DFT results

With r²SCAN, we obtain for Ca2NiGe2 (C2/m) a computed E_g of 0.0 eV.
With r²SCAN, we obtain for Nd2Ti3O8Cl2 (Pbcn, #60) a mean Bader charge on neodymium atoms of 2.25 e, a mean Bader charge on titanium atoms of 2.31 e, a mean Bader charge on oxygen atoms of -1.24 e and a mean Bader charge on chlorine atoms of -0.75 e.
Calculations on an interstitial W atom in zinc blende ZnTe with r²SCAN+rVV10 with HSE06 band edges yield a ZPL (h⁺ capture at q = 0) of 1.35 eV, a relaxation energy E_rel (hole capture, initial charge 0) of 0.20 eV, a ⟨ħω⟩ (h⁺ capture, initial q = 0) of 17 meV, a Huang–Rhys factor S (lower bound, hole capture, q = 0) of 12.1, a classical activation energy for non-radiative capture of a hole by the defect with charge 0 of 1.61 eV and a free-to-bound emission peak (radiative hole capture, initial q = 0) of 1.14 eV.
Calculations on Na3TaS4 (I-42m, #121) with GGA-PBEsol yield a C33 of 28.98 GPa, a C44 of 6.45 GPa, a polycrystalline Poisson's ratio ν (Hill average) of 0.389, a longitudinal sound velocity v_l (polycrystalline) of 3.351 km/s, a transverse sound velocity v_t of the polycrystalline aggregate of 1.429 km/s and an elastic Debye temperature θ_D of 158.6 K.
Calculations on a Nd3Th4N7(02-21) slab (R3, #146) with GGA-PBEsol yield a surface energy of 1.4 J/m².
Calculations on Na4LaSc3Se8 (R-3m) with r²SCAN yield a magnitude of the Sc quadrupole coupling constant of 3.51 MHz and a position of the highest-frequency peak in the scandium NQR spectrum of 0.672 MHz.
Calculations on interstitial H in Ba2Y(CO3)2F3 (Pbcn) (in the growth that favours it most) with r²SCAN with HSE06 band edges yield an E_f(q = +1, E_F = E_VBM) of -1.77 eV and an E_f(q = -1, E_F = E_VBM) of 5.74 eV.
Calculations on a K2PtAs2(100) slab (Cmcm, #63) (film 6.3 angstroms in thickness) with HISS yield a computed E_g^dir of 1.074 eV.
Calculations on RuAg3 (P-6m2, #187) with BEEF-vdW (remark: doubtful) yield an avg. Fermi velocity v_F of 5.555 10⁵ m/s and a largest local spin magnetic moment μ_spin of 1.217 μB.
Calculations on SnI2 (C2/m) with r²SCAN+rVV10 (remark: without LO-TO splitting) yield an ω_max(Γ) of 135 cm-1.
Calculations on Cr2NiRh5 (I4/mmm) with r²SCAN yield a zz component of the Cr electric-field-gradient tensor in its principal axis system of 0.85 ×10²¹ V/m², a η_Q(Cr) of 0.74, a magnitude of the Cr quadrupole coupling constant of 3.09 MHz, a position of the highest-frequency peak in the chromium NQR spectrum of 1.68 MHz, a zz component of the Ni electric-field-gradient tensor in its principal axis system of -1.25 ×10²¹ V/m² and a η_Q(Ni) of 0.00.
Calculations on GeAs3Se6 (R3, #146) (wavelength: 2070, thickness: 10) with r²SCAN, for the best-conducting or the mean polarisation yield a photon energy for an interband contribution of 1 to the imaginary permittivity (light polarized along the best-conducting direction or polarization-averaged) of 0.43 eV.